{"formula": "MnCr2CN2", "sg": "No. 156", "xc": "DFT-PBE", "G-modulus [GPa]": 225, "Young's modulus of elasticity [GPa]": 558}
{"formula": "TiIrSn", "sg": "No. 216", "xc": "DFT-r2SCAN", "G-modulus [GPa]": 42, "Young's modulus of elasticity [GPa]": 116}
{"formula": "Li6Cd5Se6S2", "sg": "No. 115", "xc": "DFT-r2SCAN", "G-modulus [GPa]": 20, "Young's modulus of elasticity [GPa]": 52}
{"formula": "B1 LiBr", "observed": "shear modulus 14.7 GPa (rock salt, 300 K, Hill average of single-crystal elastic constants, ultrasonic pulse), Young's modulus 37.67 GPa (NaCl structure, polycrystal, 298 K, Voigt-Reuss-Hill average of single-crystal constants, from single-crystal elastic constants)", "xc": "DFT-PBE", "G-modulus [GPa]": 16, "Young's modulus of elasticity [GPa]": 40}
{"formula": "NaSrBi6", "sg": "No. 225", "xc": "r2SCAN+rVV10", "G-modulus [GPa]": 11, "Young's modulus of elasticity [GPa]": 30}
{"formula": "TiNiCu", "sg": "No. 107", "xc": "DFT-r2SCAN", "G-modulus [GPa]": 67.1, "Young's modulus of elasticity [GPa]": 178}
{"formula": "NaCuO", "sg": "No. 123", "xc": "r2SCAN+rVV10", "G-modulus [GPa]": 41, "Young's modulus of elasticity [GPa]": 103}
{"formula": "ScIr3B4", "sg": "No. 176", "xc": "DFT-r2SCAN", "G-modulus [GPa]": 115, "Young's modulus of elasticity [GPa]": 302}
{"formula": "CsNaH2", "sg": "P3121", "xc": "DFT-r2SCAN", "G-modulus [GPa]": 7.2, "Young's modulus of elasticity [GPa]": 18}
{"formula": "CrIr3", "sg": "No. 221", "xc": "DFT-PBE", "G-modulus [GPa]": 217, "Young's modulus of elasticity [GPa]": 528}
{"formula": "Hg2CdTe3", "sg": "Cmc21", "xc": "r2SCAN+rVV10", "G-modulus [GPa]": 13, "Young's modulus of elasticity [GPa]": 35}
{"formula": "Si", "sg": "No. 65", "case": "NM calculation", "observed": "Si (Fd-3m): shear modulus 68.1 GPa (Voigt average of single-crystal constants); Si (phase not stated): Young's modulus 160 GPa (membrane material)", "xc": "DFT-r2SCAN", "G-modulus [GPa]": 58, "Young's modulus of elasticity [GPa]": 145}
{"formula": "MAX-phase Ti3AuC2", "xc": "DFT-r2SCAN", "G-modulus [GPa]": 93, "Young's modulus of elasticity [GPa]": 240}
{"formula": "Li6ZnTe4", "sg": "No. 186", "xc": "r2SCAN+rVV10", "G-modulus [GPa]": 5.4, "Young's modulus of elasticity [GPa]": 15}
{"formula": "LaCo2B2", "sg": "No. 139", "xc": "DFT-PBE", "G-modulus [GPa]": 82.6, "Young's modulus of elasticity [GPa]": 206}
{"formula": "HfMo", "sg": "No. 221", "xc": "DFT-PBE", "G-modulus [GPa]": 34, "Young's modulus of elasticity [GPa]": 96}
{"formula": "Hf2VMo3", "sg": "No. 166", "xc": "DFT-PBE", "G-modulus [GPa]": 65.8, "Young's modulus of elasticity [GPa]": 177}
{"formula": "CsCl-type YPd", "xc": "DFT-r2SCAN", "G-modulus [GPa]": 33, "Young's modulus of elasticity [GPa]": 90}
{"formula": "SrGdAu2Ge2", "sg": "P-3m1", "xc": "DFT-r2SCAN", "G-modulus [GPa]": 34, "Young's modulus of elasticity [GPa]": 88}
{"formula": "CaMg4O5", "sg": "No. 166", "xc": "DFT-r2SCAN", "G-modulus [GPa]": 113, "Young's modulus of elasticity [GPa]": 271}
{"formula": "alpha-Ga-type B", "observed": "B (amorphous): Young's modulus 441 GPa (rods, about 99 wt% boron); B (phase not stated): shear modulus 165.3 GPa (fiber)", "xc": "DFT-PBE", "G-modulus [GPa]": 270, "Young's modulus of elasticity [GPa]": 609}
{"formula": "Na2SiO3", "sg": "Cmc21", "xc": "DFT-PBE", "G-modulus [GPa]": 35, "Young's modulus of elasticity [GPa]": 88}
{"formula": "GdPd5PtBi", "sg": "No. 123", "xc": "DFT-r2SCAN", "G-modulus [GPa]": 51, "Young's modulus of elasticity [GPa]": 137}
{"formula": "NiMnAl2O6", "sg": "No. 146", "xc": "r2SCAN+U", "G-modulus [GPa]": 138, "Young's modulus of elasticity [GPa]": 346}
{"formula": "EuW2Si2C", "sg": "No. 123", "xc": "DFT-r2SCAN", "G-modulus [GPa]": 114, "Young's modulus of elasticity [GPa]": 281}
{"formula": "MgRh4Al3", "sg": "No. 123", "xc": "DFT-PBEsol", "G-modulus [GPa]": 108, "Young's modulus of elasticity [GPa]": 270}
{"formula": "WMnB", "sg": "No. 189", "xc": "DFT-r2SCAN", "G-modulus [GPa]": 202, "Young's modulus of elasticity [GPa]": 491}
{"formula": "Gd2Pt2In", "sg": "No. 127", "xc": "DFT-r2SCAN", "G-modulus [GPa]": 38, "Young's modulus of elasticity [GPa]": 101}
{"formula": "KTiTaO5", "sg": "C2/m", "xc": "DFT-r2SCAN", "G-modulus [GPa]": 43, "Young's modulus of elasticity [GPa]": 109}
{"formula": "Ni9Ga7", "sg": "I4/mmm", "xc": "DFT-r2SCAN", "G-modulus [GPa]": 64.9, "Young's modulus of elasticity [GPa]": 174}
{"formula": "CsEuGeS4", "sg": "No. 4", "xc": "r2SCAN+rVV10", "G-modulus [GPa]": 13, "Young's modulus of elasticity [GPa]": 33}
{"formula": "double perovskite K2NaAlH6", "xc": "DFT-PBE", "G-modulus [GPa]": 21.3, "Young's modulus of elasticity [GPa]": 51}